Calculated properties

1. tetragonal AuNb₂Ru [#123]: r2SCAN meta-GGA L* (CIELAB colour) 83, CIELAB a* 0.00, b* (CIELAB color) 4, C* 4
2. γ-lithium tetrathiophosphate, temperature: 300 K: r2SCAN meta-GGA third-order anharmonic force in classically sampled thermal configurations as a percent of the harmonic force 20, 100 × τ_4ph⁻¹/τ_total⁻¹ for heat-carrying modes 14, coherence contribution to lattice thermal conductivity in percent 4
3. hexagonal NV₂Zn [#194]: PBEsol+DMFT max. long-lived d moment (PM state) 0.221 μ_B, maximum instantaneous local moment of a d shell 1.865 μ_B, mass enhancement m*/m 1.335
4. monoclinic Gd2O3 [C2/m], (100) surface, ending in half a plane of O over GdO: r2SCAN meta-GGA local magnetic moment of the topmost Gd atoms 6.80 μ_B
5. monoclinic Li₂HfO₃ (lithium metahafnate) [#15], conduction electrons: r2SCAN+SOC thermopower at 900 K for a doping level of 1e+18 cm⁻³ -676 uV/K, thermopower at 900 K for a doping level of 1e+19 cm⁻³ -478 uV/K, thermopower at 900 K for a doping level of 1e+20 cm⁻³ -289 uV/K, thermopower at 900 K for a doping level of 1e+21 cm⁻³ -133 uV/K
6. TiO glass (atomic ratio Ti:O = 33.3:66.7), hydrogen at the oxygen position, site-averaged: r2SCAN meta-GGA (remark: the same calculation in HSE06 failed its lab check; a learned potential made the glass) donor level (+/0) above Ev 2.85 eV, acceptor level (0/-) above Ev 2.94 eV, transition level (+/-) above Ev 2.89 eV
7. orthorhombic CdPbSe₃Sn [#44]: SevenNet-0 (machine-learned potential) (remark: without LO-TO splitting) highest Γ-point phonon frequency 137 cm-1
8. Cs5PtBi2 [R-3m]: r2SCAN+rVV10 E_form -0.46 eV/atom
9. Sc7PBr12 [R-3]: r2SCAN+rVV10 calculated band-gap energy 0.09 eV
10. Fr2KPdF6 [I4/mmm]: r2SCAN meta-GGA Vzz(Fr) 5.61 ×10²¹ V/m², francium electric field gradient (EFG) asymmetry parameter 0.00, Vzz(K) -1.27 ×10²¹ V/m², potassium electric field gradient (EFG) asymmetry parameter 0.00, K quadrupolar coupling magnitude 1.86 MHz, highest zero-field quadrupole resonance frequency of the K nuclei 0.928 MHz
11. tetragonal BRuSr [#129]: r2SCAN meta-GGA maximum phonon energy 86 meV
12. orthorhombic Ge₄SiSn₃ [#25], under 3 GPa pressure: GFN1-xTB (tight binding) wavenumber of the lowest-lying optical phonon at the Brillouin zone centre (negative if imaginary) -33.89 cm-1